crystal	space group	case	functional	remark	result
Cs₂Pr₂PaS₆ (cesium praseodymium protactinium sulfide)	C2/m, no. 12	-	r²SCAN+rVV10	-	total moment (4f moments not included) 1 μB per formula unit; magnetic polarization J with 4f moments omitted 0.032 T
monoclinic zirconia	P2₁/c, no. 14	Zr-site La	r2SCAN meta-GGA	-	trap level Et − Ev (0/-1) 0.16 eV
GeRh₄SiTi₂	Cmmm, no. 65	(001) biaxial strain, ε = +0.75%	PET-OMat-S (machine-learned potential)	-	elastic strain energy 2.039 meV/atom; avg. in-plane stress (+ = tension) 3.044 GPa
α-alumina	-	O-site P, in the growth environment that most promotes this defect	r²SCAN with HSE06 band edges	further charges may be stable	ΔEf(q = +2) with the Fermi energy at the VBM 0.31 eV; ΔEf(q = +1) with the Fermi energy at the VBM 3.08 eV; ΔEf(q = 0) with the Fermi energy at the VBM 6.64 eV; ΔEf(q = -1) with the Fermi energy at the VBM 11.25 eV
La₃RhZn intermetallic	Fmmm, no. 69	-	r2SCAN meta-GGA	-	zinc 3d occupation number per atom 9.9; barycentre of the filled part of the Zn 3d band referenced to the Fermi energy -7.07 eV
LiAgGa2Te4	I-4	-	DFT-LDA	-	effective mass of electrons 0.12 m₀
YNiP₂ (yttrium nickel phosphide)	I4̄m2, no. 119	-	r2SCAN meta-GGA	-	interband imaginary permittivity ε″ at 0.5 eV 6.6; interband imaginary permittivity ε″ at 0.75 eV 26; interband imaginary permittivity ε″ at 1 eV 23; interband imaginary permittivity ε″ at 1.25 eV 12; interband imaginary permittivity ε″ at 1.5 eV 12; interband imaginary permittivity ε″ at 2 eV 16
MoO₆PTl	Fddd, no. 70	(0 1 0) facet, terminated by 2 O, with 4 O beneath, from the bulk band edges	HSE06 hybrid DFT	-	surface ionization energy 7.3 eV